{"formula": "tetragonal AgLiHgSiTe4", "sg": "#82", "xc": "PBEsol+D3(BJ)", "unit cell volume (16 atoms) [Å³]": 467.9, "volume per atom [Å³]": 29.24}
{"formula": "orthorhombic CsSr2BiO5", "sg": "#71", "xc": "r2SCAN meta-GGA", "conventional cell volume [Å³]": 319.6, "number of formula units Z": 2}
{"formula": "Sc2SiS", "sg": "I41/amd", "xc": "r2SCAN+rVV10", "unit-cell volume [Å³]": 304.2, "number of atoms in the cell": 16, "volume per atom [Å³]": 19.01}
{"formula": "Zn26SnTe27", "sg": "P3m1", "xc": "r2SCAN+rVV10", "unit cell volume (Z = 1) [Å³]": 1548}
{"formula": "monoclinic TaAlSi", "sg": "#11", "xc": "CHGNet 0.3.0 (machine-learned potential)", "volume of the unit cell [Å³]": 374.2, "number of formula units Z": 8}
{"formula": "monoclinic ordered KBr0.5Cl2.5", "sg": "#12", "xc": "r2SCAN+rVV10", "unit-cell volume [Å³]": 457.8, "number of atoms in the cell": 16}
{"formula": "tetragonal Ti2ZnGa", "sg": "#123", "xc": "r2SCAN meta-GGA", "unit-cell volume (Z = 1) [Å³]": 61.32, "volume per atom [Å³]": 15.33}
{"formula": "monoclinic BiSbSeTe2", "sg": "#8", "xc": "DFT (PBEsol)", "unit cell volume [Å³]": 614.0, "number of atoms in the cell": 20}
{"formula": "MgTiPtCu", "sg": "F-43m", "xc": "r2SCAN+SOC", "volume of the conventional unit cell [Å³]": 239.6, "number of atoms in the cell": 16}
{"formula": "EuTi2Ir2", "sg": "I4/mmm", "xc": "r2SCAN meta-GGA", "volume of the conventional unit cell [Å³]": 197.2, "number of formula units Z": 2}
{"formula": "trigonal TlGa3Al2Sb6", "sg": "#156", "xc": "r2SCAN meta-GGA", "unit-cell volume (12 atoms) [Å³]": 364.3, "volume per atom [Å³]": 30.36}
{"formula": "orthorhombic CdAsP", "sg": "#33", "xc": "r2SCAN+rVV10", "unit cell volume (Z = 4) [Å³]": 299.0}